Formula  Symmetry  Method  Result
Ag2HgGeSTe3  Cm  PET-OMat-S (machine-learned potential)  unit cell volume 497.2 Å³; number of formula units Z 2
AgBrCsI  Cmcm, #63  r²SCAN+rVV10  unit cell volume (16 atoms) 582.1 Å³
As<sub>2</sub>Ga<sub>2</sub>InN  P3m1, #156  PET-OMAD-S (machine-learned potential)  unit cell volume (Z = 1) 122.0 Å³; volume per atom 20.33 Å³
MgO<sub>3</sub>Si  C2/m, #12  rigid-ion Morse (force field)  unit cell volume 203.0 Å³; number of formula units Z 4
ordered Sc<sub>0.125</sub>Al<sub>0.875</sub>N  P3m1, #156  r2SCAN  unit cell volume 173.9 Å³; number of atoms in the cell 16
AlMgPSe  R3m, #160  HSE06  unit cell volume (hexagonal axes, 12 atoms) 277.2 Å³
BePo  F-43m  HSE06+D3  unit cell volume (8 atoms) 188.9 Å³
scheelite CaO<sub>4</sub>W  -  PBE  unit cell volume 325.6 Å³; number of formula units Z 4
HMg<sub>8</sub>N<sub>6</sub>Na<sub>2</sub>P<sub>8</sub>RbTh<sub>6</sub>  P3m1, #156  r²SCAN+rVV10  unit cell volume 651.8 Å³; number of formula units Z 1
double perovskite Ba<sub>2</sub>NbO<sub>6</sub>Y  -  r2SCAN  unit cell volume 605.5 Å³; number of formula units Z 4
AsBrSe  P2<sub>1</sub>/m, #11  r²SCAN+D3(BJ)-ATM  unit cell volume (6 atoms) 161.4 Å³; volume per atom 26.91 Å³
CdS<sub>6</sub>Se<sub>2</sub>Zn<sub>7</sub>  P3m1, #156  PBEsol  unit cell volume 330.0 Å³; number of formula units Z 1